Calculated properties

[r²SCAN] tetragonal Pd6GaSn (P4/mmm): volume-specific absorption cross-section σ_abs/V of a small sphere in H₂O (400–700 nm) = 13 μm²/μm³, volume-specific absorption cross-section σ_abs/V of a small sphere in H₂O (700–1350 nm) = 3.1 μm²/μm³